Simulation summary

Compound	Symmetry	Case	Method	Remark	Result
La2O2S(01-11) with a PtSe2(0001) overlayer	-	-	r2SCAN+rVV10 with HSE06 band edges	this method failed a lab check: a barrier's change between two metals on one substrate	n-type SBH 2.82 eV; p-type SBH 1.26 eV
NaHoS2	R-3m	300 K	r²SCAN	-	a-axis lattice thermal conductivity 5.4 W m⁻¹ K⁻¹; lattice thermal conductivity along [010] 5.4 W m⁻¹ K⁻¹; lattice thermal conductivity along the c axis 2.2 W m⁻¹ K⁻¹
half-Heusler MgNiSb	F-43m	-	PBEsol + SOC	-	SC transition temperature (mu star = 0.10) 0.00 K; SC transition temperature (mu star = 0.16) 0.00 K
YMgBi2	P4/nmm	-	r2SCAN+rVV10	metallic, and in good metals electrons carry most of the heat	K/μ 1.97; longitudinal elastic wave velocity (v_l) 3.34 km/s; transverse elastic wave velocity v_t 1.84 km/s; mean sound velocity v_m 2.05 km/s; Debye temp. 202 K; minimum lattice thermal conductivity κ_min 0.43 W m⁻¹ K⁻¹
PbNi(SeO4)2	R-3	-	HSE06	-	max abs(m) in Ni atomic spheres 1.74 Bohr magnetons
ScIrGaAl4	P4/mmm	-	r²SCAN	-	electron occupation of the 4p subshell per gallium atom 2.4; centroid of the occupied Ga 4p PDOS (E_F = 0) -3.47 eV; electron occupation of the 3p subshell per aluminum atom 2.1; centroid of the occupied Al 3p PDOS (E_F = 0) -4.12 eV
ZrGeTe4	Cmc2_1	-	HSE06	-	computed band gap of the monolayer 1.27 eV
Ca2MnTe3	Cmcm	-	r2SCAN+rVV10	-	ΔE_hull 83 meV/atom; cohesive energy 3.96 eV per atom; mass density 4.69 g/cm3; E_form (SOC) -1.382 eV per atom
LiCaMgSiN3	C2/m	-	r²SCAN	-	Si-site V_zz 3.07 ×10²¹ V/m²; EFG asymmetry parameter η at the Si site 0.51
La3Pd4Ge2Si2	Immm	-	r²SCAN	-	⟨V_Bader⟩(La) 21.9 Å^3; ⟨V_Bader⟩(Pd) 21.6 Å^3; ⟨V_Bader⟩(Ge) 17.9 Å^3; ⟨V_Bader⟩(Si) 21.6 Å^3
phosgenite-type Pb2(CO3)Br2	-	-	r²SCAN	-	mean atoms-in-molecules (AIM) charge on Pb 1.40 e; mean atoms-in-molecules (AIM) charge on C 2.35 e; mean atoms-in-molecules (AIM) charge on O -1.28 e; mean atoms-in-molecules (AIM) charge on Br -0.66 e
Sc2ZrRu3	P4/mmm	-	r²SCAN	-	Zr quadrupolar coupling constant C_Q (absolute value) 2.14 MHz; max. NQR freq. (Zr) 0.641 MHz
K2NaInP2	Ibam	electrons in the conduction band	r2SCAN + SOC	-	max. power factor/τ (Seebeck magnitude ≥ 100 μV/K, T = 300 K) 1.8 ×10¹⁰ W/(m K² s)
Ti2Cr3Fe	R-3m	-	r²SCAN	-	C_abs/V of a small sphere in water (400–700 nm) 9.8 μm²/μm³; C_abs/V of a small sphere in water (700–1350 nm) 3.0 μm²/μm³
amorphous GeAsTe (atomic ratio Ge:As:Te = 22:43:35)	-	-	r2SCAN with HSE06's shift	a learned potential made the glass; this method failed a lab check: Tauc gap, between like materials	computed band gap energy by the Tauc method 0.721 eV
FeCo3 (11-20)	R-3m	slab thickness = 4.9 Å	HISS	-	E_vac − E_F 4.16 eV
Ta2VIr3Ge3	Imm2	-	r²SCAN	-	enthalpy of formation -0.65 eV per atom
TaCoNiGa	F-43m	-	r²SCAN	-	⟨V_Bader⟩(Ta) 13.6 Å^3; ⟨V_Bader⟩(Co) 12.9 Å^3; ⟨V_Bader⟩(Ni) 12.8 Å^3; ⟨V_Bader⟩(Ga) 12.9 Å^3
Mn2AlCoC4	C2	-	PBEsol+DMFT	-	maximum PM-phase persistent d-shell moment 0.449 Bohr magnetons; largest instantaneous d-shell moment m_inst 1.923 Bohr magnetons; QP mass enhancement 1.387
RbTi2Br9	P2/c	Se on Br's site, site 2f at 0.5 0.46 0.25	r2SCAN+rVV10 with HSE06 band edges	-	ZPL position for hole capture by a center of charge -1 1.63 eV; reorganization energy for hole capture by the q = -1 defect 0.55 eV; average phonon energy for hole capture in charge state -1 33 meV; HR factor S, lower limit (h⁺ capture, charge state -1) 16.9; classical hole capture barrier (q = -1) 0.52 eV; PL peak position for radiative hole capture by the -1 charge state 1.07 eV
DyIr3B2	P6/mmm	-	r²SCAN	-	enthalpy of formation -0.77 eV per atom
Ti2NbTe4	C2/m	+0.75% biaxial strain in the (001) plane	PBEsol	-	DOS within ~0.2 eV of E_F 0.834 states/eV per atom; spin polarization near the Fermi level 5.01 %; largest on-site spin moment 0.309 Bohr magnetons; strain energy per atom 0.737 meV/atom; average in-plane stress (tensile positive) 1.048 GPa
BaCoP	Cmce	-	HSE06	-	computed band gap 0.00 eV
ZnS2O6F2	P-3	-	r2SCAN and r2SCAN+rVV10	-	ε_∞ 2.33; ionic dielectric constant 2.33; real part of the refractive index 1.53; optical anisotropy Δn 0.069; sub-gap reflectivity R 0.044; α_el 10.4 Å³ per formula unit